Ba(O2)2 (space group C2/c) by r2SCAN+rVV10 → magnetic moment per atom 0.40 μB/atom
Sc3Co8Ni12P6 (space group Fm-3m) by r2SCAN meta-GGA → magnetic moment per atom 0.17 μB/atom
FeCo2Ir2ZnGa2 (space group P4mm), 1 + 1 superlattice by r2SCAN meta-GGA → magnetic moment per atom 0.64 μB/atom
Pb2ZnOsO6 (space group I4/m) by DFT (PBEsol) → magnetic moment per atom 0.15 μB/atom
Sc2Co3Pt (space group R-3m) by r2SCAN meta-GGA → magnetic moment per atom 0.56 μB/atom
VWS2Te2 (space group P3m1) by r2SCAN+rVV10 → magnetic moment per atom 0.17 μB/atom
K8LiTe (space group P3m1) by r2SCAN meta-GGA → magnetic moment per atom 0.00 μB/atom
TlNb3O8 (space group Cmcm) by r2SCAN meta-GGA → magnetic moment per atom 0.00 μB/atom
ScTi4Mn2 (space group R-3m) by r2SCAN meta-GGA → magnetic moment per atom 0.00 μB/atom
ScFe2GeC (space group Cmcm) by r2SCAN meta-GGA → magnetic moment per atom 0.00 μB/atom
MnFe2IrO6 (space group C2/m) by r2SCAN+U → magnetic moment per atom 0.00 μB/atom
Sc6RuBi2 (space group P-62m) by r2SCAN meta-GGA → magnetic moment per atom 0.07 μB/atom
Ca2MgWO6 (space group R3) by r2SCAN+U → magnetic moment per atom 0.00 μB/atom
Hf2MnFe (space group P4/mmm) by r2SCAN meta-GGA → magnetic moment per atom 0.82 μB/atom
YScMg (space group I4mm) by r2SCAN meta-GGA → magnetic moment per atom 0.36 μB/atom
Mg2RuPtCu4 (space group I4/mmm) by WC → magnetic moment per atom 0.00 μB/atom
wolframite-type NiMoO4, (010)-plane biaxial strain: +2% by HSE06 hybrid DFT (remark: not the ground state) → magnetic moment per atom 0.33 μB/atom
Na3CrV3Se8 (space group R-3m) by r2SCAN meta-GGA → magnetic moment per atom 0.53 μB/atom
CrAgAl2 (space group P4/mmm) by r2SCAN meta-GGA → magnetic moment per atom 0.00 μB/atom
Pd3Co (space group P63/mmc), (0001)-plane biaxial strain: +0.75% by DFT-LDA → magnetic moment per atom 0.78 μB/atom [observed: unstrained Pd3Co (phase not stated): saturation moment per atom = 0.84 μB]
NiMoO3 (space group R-3), (0001)-plane biaxial strain: -2% by DFT (PBEsol) → magnetic moment per atom 0.21 μB/atom
Pd5Ag2Si3 (space group P1) by r2SCAN meta-GGA → magnetic moment per atom 0.00 μB/atom
BaTiMnAs2O (space group Pmmm) by r2SCAN meta-GGA → magnetic moment per atom 0.57 μB/atom
CsCuICl6 (space group P1) by r2SCAN+rVV10 → magnetic moment per atom 0.11 μB/atom